B6C2Ca [Cmmm] | r²SCAN | conventional cell volume (Z = 4) 362.9 Å³
Mg2AlSbN4 [Pmn21] | SevenNet-l3i5+D3(BJ) (machine-learned potential) | volume of the unit cell (Z = 2) 200.7 Å³
AgInLaPd [R3m] | r²SCAN | volume of the conventional unit cell (hexagonal axes, Z = 3) 282.1 Å³
LuO6PdYZn [R3] | r²SCAN | volume of the unit cell (hexagonal axes) 349.2 Å³ | number of atoms in the cell 30
AlLiO2 [P3m1] | PBE | volume of the conventional unit cell 41.09 Å³ | number of atoms in the cell 4 | volume per atom 10.27 Å³
AgKPuSe3 [Cmcm] | r2SCAN+rVV10 | volume of the unit cell 647.3 Å³ | number of formula units Z 4
CsO8RbSe2Sr [R3m] | MS1 | volume of the conventional unit cell (hexagonal axes) 697.8 Å³ | number of formula units Z 3
Cd4Mn2O7 [Cmce] | PBE+U | unit cell volume 671.8 Å³ | number of atoms in the cell 52
Cu5Pa [F-43m] | r²SCAN | volume of the unit cell (24 atoms) 340.6 Å³
Ca3Cl8Sr [Pm-3m] | mBEEF | cell volume V 321.9 Å³ | number of formula units Z 1
AsIn2P [P4/mmm] | PET-OMAD-S (machine-learned potential) | cell volume V (4 atoms) 85.93 Å³
Pb4SSeSn2Te4 [C2] | r2SCAN+rVV10 | unit cell volume 749.3 Å³ | number of atoms in the cell 24
Ca3AsBi [Pm-3m] | LDA+SOC | unit cell volume (Z = 1) 156.7 Å³
Al2GaSb3 [I-4m2] | PET-OMAD-S (machine-learned potential) | unit-cell volume 347.2 Å³ | number of formula units Z 2
HfVSe4 [Cmmm] | PBEsol | volume of the conventional unit cell 275.1 Å³ | number of formula units Z 2 | volume per atom 22.92 Å³
Sn4S3Te [Cmmm] | PET-MAD-S 1.6 (machine-learned potential) | cell volume V (16 atoms) 426.5 Å³
F3H2Na [P-1] | r2SCAN+rVV10 | volume of the unit cell 123.5 Å³ | number of formula units Z 2 | volume per atom 10.29 Å³
Co2Pt3PdNi2 [Pmm2] | MACE-MPA-0 (machine-learned potential) | unit cell volume (8 atoms) 108.2 Å³ | volume per atom 13.53 Å³
KBS2O8 [P4/ncc] | r²SCAN | cell volume (48 atoms) 602.9 Å³ | volume per atom 12.56 Å³
La2Cu2O5 [Ima2] | r²SCAN | conventional cell volume 472.7 Å³ | number of atoms in the cell 36
SrRuO5 [P21/c] | r²SCAN | cell volume V (Z = 8) 846.2 Å³
Ca2O10P2U [C2/m] | PBEsol | unit cell volume (30 atoms) 383.2 Å³
TiWO5 [Amm2] | PBEsol | cell volume V 180.2 Å³ | number of atoms in the cell 14
SeSn3Te2 [P-3m1] | r2SCAN+rVV10 | unit cell volume (Z = 1) 180.7 Å³